Within r2SCAN + SOC, tetragonal MgHfNi$_{2}$Bi$_{2}$ intermetallic [I-42d, No. 122] (remark: The undoped crystal's own electrons and holes change the coefficient by 10 μV/K or more up to 10¹⁸ per cm³ at 300 K, up to 10¹⁹ at 600 K and up to 10²⁰ at 900 K, and the second set's often at heavier doping and lower temperature too. Those values hang on the gap, and on giving electrons and holes the same relaxation time. HSE06 gives these bands a gap of 0.26 eV) is found to have an intrinsic charge-carrier density (n$_{i}$, 300 K) of 3.8e+17 cm⁻³, an intrinsic charge-carrier density (n$_{i}$, 600 K) of 9.2e+18 cm⁻³ and an intrinsic charge-carrier density (n$_{i}$, 900 K) of 3.9e+19 cm⁻³.
trigonal Ra$_{3}$HfSn$_{2}$O$_{9}$ (radium hafnium tin oxide) [P-3m1, No. 164] was studied in r2SCAN, where its avg. Bader charge (Ra) equals 1.61 e, its avg. Bader charge (Hf) equals 2.68 e, its avg. Bader charge (Sn) equals 2.54 e and its avg. Bader charge (O) equals -1.40 e.
Within r2SCAN, tetragonal HgTaO$_{3}$ (mercury tantalum oxide) [I4$_{1}$22, No. 98] is found to have a magnetic moment of 0.00 μB/atom.
Si$_{0.49}$Y$_{0.3}$Al$_{0.21}$O$_{1.31}$N$_{0.29}$ glass was studied in r2SCAN+rVV10 (remark: a learned potential made the glass; this method failed its lab check; its conductivities tend to be low), where its thermal conductivity at 100 K from Allen-Feldman theory equals 0.417 W/(m·K), its thermal conductivity at 150 K from Allen-Feldman theory equals 0.590 W/(m·K), its thermal conductivity at 200 K from Allen-Feldman theory equals 0.713 W/(m·K), its thermal conductivity at 250 K from Allen-Feldman theory equals 0.802 W/(m·K), its thermal conductivity at 400 K from Allen-Feldman theory equals 0.955 W/(m·K) and its thermal conductivity at 500 K from Allen-Feldman theory equals 1.01 W/(m·K).
Within r2SCAN+rVV10, triclinic C$_{9}$H$_{9}$NO$_{5}$S [P-1, No. 2] is found to have a conduction-band density-of-states effective mass of 8.8 mₑ, a conduction band effective density of states N$_{c}$ at 300 K of 6.6e+20 cm⁻³, a spacing of the two lowest CBs of 0.36 eV, a hole mass of 19 mₑ, a hole DOS effective mass of 14 mₑ and an effective density of states at the valence band edge at 300 K of 1.3e+21 cm⁻³.
Within HSE06, tetragonal ordered Mg$_{0.5}$Cd$_{0.5}$Se [P-4m2, No. 115] (+0.75% biaxial strain in the (100) plane) is found to have a calculated band gap of 2.29 eV.
Ba2Au4Zn3Sn [P-4m2] was studied in r2SCAN, where its Drude plasma frequency equals 3.73 eV, its Fermi velocity v$_{F}$ (rms) equals 5.86 ×10⁵ m/s, its ρ$_{0}$ × λ equals 22.4 ×10⁻¹⁶ Ω m², its lowest Drude plasma frequency equals 2.57 eV, its ω$_{p}$,max equals 4.20 eV and its resistivity–mean free path product along the best axis equals 17.6 ×10⁻¹⁶ Ω m².
Within r2SCAN, Mg6Ti3C2O7 [P-3m1] is found to have a mean atomic volume of 9.6 Å^3/atom.
orthorhombic ordered Hf$_{0.5}$Ti$_{0.5}$S$_{2}$ [Pmn2$_{1}$, No. 31] was studied in r2SCAN, where its mean atomic volume equals 22.1 Å^3/atom.
Within r2SCAN+rVV10, a 2D sheet of 2H-cadmium(II) iodide (2 layers) is found to have a cleavage energy of 0.20 J/m^2.
Within r2SCAN, tetragonal ordered Hf$_{0.5}$Ti$_{2.5}$Ru$_{2}$ [P4/mmm, No. 123] is found to have an E$_{f}$ of -0.65 eV per atom.
Na3Sn2ClF6 [R-3c] was studied in r2SCAN, where its rms vibrational amplitude of fluorine in the c direction at 298 K equals 0.165 angstrom and its u$_{rms}$,⊥c(F, 298 K) equals 0.144 angstrom.
Within r2SCAN+U, the manganese iron tin oxide Mn2FeSnO6 [#1] is found to have a principal EFG component V$_{zz}$ at the Fe site of 5.07 ×10²¹ V/m², a η of the EFG at Fe of 0.32, a principal EFG component V$_{zz}$ at the Sn site of 4.28 ×10²¹ V/m² and a η of the EFG at Sn of 0.13.
AgAl3As2Se2 [P-4m2] (at 300 K) was studied in r2SCAN, where its median mean free path (MFP) of heat-conducting phonons equals 13 nm, its median velocity of the phonons responsible for heat conduction equals 1.9 km s⁻¹ and its median τ$_{ph}$ (heat carriers) equals 6.6 ps.
orthorhombic GdIn intermetallic [Pmmm, No. 47] was studied in r2SCAN, where its shear modulus of elasticity equals 26.7 GPa, its Young modulus equals 69.5 GPa, its Poisson's ratio equals 0.30, its density equals 8.40 g/cm3, its bulk modulus B equals 57.7 GPa and its elastic anisotropy (universal index) equals 3.2.
Within r2SCAN, the (110) facet of tetragonal YAgSe$_{2}$ (yttrium silver selenide) [P-42$_{1}$m, No. 113] (top layer half a plane of Ag, then Se, from the bulk band edges) is found to have a surface EA of 4.24 eV.
Within PBEsol, rhombohedral In$_{3}$GaAl$_{3}$As$_{7}$ (indium gallium aluminum arsenide) [R3m, No. 160] is found to have a minimum optical phonon frequency ω$_{min}$ at the Γ point (imaginary modes negative) of 28.27 1/cm, an average lattice thermal conductivity at 300 K of 13.31 W/(m·K), a lattice thermal conductivity perpendicular to the c axis at 300 K of 15.93 W/(m·K), a κ$_{L}$,c(300 K) of 8.067 W/(m·K) and an average κ$_{L}$ at 300 K (isotopically pure) of 13.35 W/(m·K).
Within TASK, ScInY2N4 [Cm] is found to have an electron effective mass of 0.41 mₑ.
SrCrN2 [Cmce] was studied in r2SCAN, where its d$_{NN}$(Cr–N) equals 1.78 angstrom and its d$_{NN}$(Sr–N) equals 2.55 angstrom.
Within HSE12s, trigonal TiWVC$_{3}$ (titanium tungsten vanadium carbide) [P3m1, No. 156] is found to have a mean atomic volume of 9.5 Å^3/atom.
Within r2SCAN and PBEsol+U, triclinic NiAg$_{2}$GeS$_{4}$ [P1, No. 1] (remark: signs depend on the cell's orientation) is found to have a piezo coefficient d21 of -5.0 pC/N, a piezo coefficient d22 of 0.3 pC/N, a piezo coefficient d23 of 5.7 pC/N, a piezo coefficient d24 of 1.6 pC/N, a piezo coefficient d25 of 15.4 pC/N and a piezo coefficient d26 of -3.3 pC/N.
Within r2SCAN, tetragonal La$_{2}$Zn$_{5}$Si$_{3}$ (lanthanum zinc silicide) [P4mm, No. 99] is found to have a ρλ product along the least favorable axis of 43.8 ×10⁻¹⁶ Ω m².
monoclinic Mn$_{2}$RuSe$_{4}$ (manganese ruthenium selenide) [C2/m, No. 12] was studied in r2SCAN, where its principal EFG component V$_{zz}$ at the Mn site equals -0.97 ×10²¹ V/m², its η of the EFG at Mn equals 0.05, its absolute value of eQV_zz/h at the manganese nucleus equals 7.75 MHz, its highest nuclear quadrupole resonance frequency of manganese equals 2.32 MHz, its principal EFG component V$_{zz}$ at the Ru site equals -3.48 ×10²¹ V/m² and its η of the EFG at Ru equals 0.14.
Within r2SCAN, NbSn2 [Fddd] is found to have a principal EFG component V$_{zz}$ at the Nb site of -9.46 ×10²¹ V/m², a η of the EFG at Nb of 0.17, an absolute value of eQV_zz/h at the niobium nucleus of 73.2 MHz and a highest nuclear quadrupole resonance frequency of niobium of 12.2 MHz.